{"formula": "cubic Sc₂O₃", "case": "scandium interstitial", "xc": "HSE06", "FWHM at 300 K of the luminescence from hole capture by a centre of charge +2 [eV]": 0.64}
{"formula": "orthorhombic Hf₂ZrN₄", "sg": "Cmcm, No. 63", "case": "(130) surface, terminated by N over Zr, from the bulk band edges", "xc": "r2SCAN", "CBM depth below vacuum [eV]": 3.84}
{"formula": "orthorhombic NbVMo₃", "sg": "Cmcm, No. 63", "case": "(010) surface, 15.6 Å slab", "xc": "SG4", "workfunction [eV]": 3.73}
{"formula": "R-3m Y2C(0001) on Fd-3m Ag2MoO4(111)", "xc": "r2SCAN+rVV10", "shortest nearest-neighbour distance across the interface [angstrom]": 2.18, "interface dipole [eV]": -1.07}
{"formula": "BaPtAs", "sg": "P-6m2", "xc": "LDA", "calculated bandgap [eV]": 0.00}
{"formula": "rhombohedral MnPdTe₂", "sg": "R3m, No. 160", "xc": "r2SCAN+rVV10", "reflectance trough wavelength [nm]": 410, "dip reflectivity R_dip [%]": 21}
{"formula": "tetragonal BaCu₈P₄", "sg": "I4/m, No. 87", "xc": "r2SCAN", "E_f [eV atom⁻¹]": -0.35}
{"formula": "triclinic AlVO₃", "sg": "P1, No. 1", "xc": "r2SCAN+U", "effective electron mass in the a direction [m0]": 1.5, "conduction-band effective mass along b [m0]": 2.9}
{"formula": "trigonal Li₂Pd₃Al", "sg": "P3̄m1, No. 164", "xc": "r2SCAN", "Bader partial charge averaged over Li sites [e]": 0.85, "Bader partial charge averaged over Pd sites [e]": -1.17, "Bader partial charge averaged over Al sites [e]": 1.82}
{"formula": "monoclinic Mg₂BeCl₆", "sg": "C2/c, No. 15", "xc": "r2SCAN+rVV10", "cell volume per atom [Å³/atom]": 24.4}
{"formula": "orthorhombic Gd₄O₄Se₃", "sg": "Amm2, No. 38", "xc": "r2SCAN shifted to the HSE06 gap", "calculated optical absorption onset relative to Eg [eV]": 0.27, "direct optical absorption onset E_onset at 10 μm⁻¹ [eV]": 2.42, "α_dir(589 nm) [per μm]": 0.00, "theoretical maximum power conversion efficiency of a 0.5 μm thick solar cell from direct absorption [%]": 14.0}
{"formula": "hexagonal AgCuFe₂O₄", "sg": "P6̄m2, No. 187", "xc": "r2SCAN+U", "mh* (ab plane) [m0]": 2.7}
{"formula": "rhombohedral Mg₃N₂", "sg": "R3̄c, No. 167", "case": "pressurized to 8 GPa", "xc": "r2SCAN", "cell volume per atom [Å³/atom]": 11.2}
{"formula": "orthorhombic SrBi₂Nb₂O₉", "sg": "Cmc2₁, No. 36", "xc": "BLYP", "E_f [eV atom⁻¹]": -2.39}
{"formula": "wolframite-type MgWO₄", "xc": "r2SCAN", "STH binding energy [eV]": 0.712, "hole polaron level above the VBM [eV]": 1.91}
{"formula": "Yb2Co3O8", "sg": "C2", "xc": "HSE06", "maximum absolute local magnetic moment on Yb (atomic-sphere integration) [μ_B]": 0.99, "maximum absolute local magnetic moment on Co (atomic-sphere integration) [μ_B]": 0.94}
{"formula": "triclinic Li₇Nb₈O₂₄", "sg": "P1, No. 1", "xc": "r2SCAN", "net spin moment [μB per atom]": 0.03}
{"formula": "orthorhombic LiBaAcO₃", "sg": "Cmcm, No. 63", "xc": "r2SCAN", "nearest-neighbour Li–O distance [angstrom]": 1.89, "nearest-neighbour Ac–O distance [angstrom]": 2.51, "nearest-neighbour Ba–O distance [angstrom]": 2.81}
{"formula": "trigonal Ni₂In₃(0001) on top of trigonal Si₃N₄(101̄0)", "xc": "r2SCAN+rVV10", "shortest nearest-neighbour distance across the interface [angstrom]": 2.11, "interface dipole [eV]": -0.10}
{"formula": "CeSc2S4", "sg": "Cmcm", "xc": "r2SCAN", "modulus of rigidity [GPa]": 45, "modulus of elasticity [GPa]": 115}
{"formula": "monoclinic Cs₄TeClF", "sg": "P2₁/m, No. 11", "xc": "r2SCAN+rVV10", "cell volume per atom [Å³/atom]": 40.1}
{"formula": "rhombohedral LuCuO₂", "sg": "R3̄m, No. 166", "case": "absolute temperature 300 K", "xc": "r2SCAN", "median mean free path of heat carriers [nm]": 170, "median group velocity of heat-carrying phonons [km/s]": 2.9, "median τph (heat carriers) [ps]": 48}
{"formula": "tetragonal ordered Zr₂.₅Ti₀.₅Zn₂", "sg": "P4/mmm, No. 123", "case": "(101) surface, terminated by ZrZn over ZrZn and ZrTi", "xc": "r2SCAN", "magnetic moment within the atomic spheres of the uppermost Ti atoms [μ_B]": 1.35}
{"formula": "Zr3TiO8", "sg": "I-42m", "case": "-0.8% biaxial strain in the (001) plane", "xc": "HSE06", "calculated bandgap [eV]": 5.23}